First-principles data

CsAs3F10 (P21, #4) by DFT (r2SCAN) → net magnetic moment 0.00 μB per formula unit